tetragonal beryllium manganese chloride BeMnCl₄ (No. 82) | r²SCAN+U | conventional cell volume: 299.8 Å³ | number of atoms in the cell: 12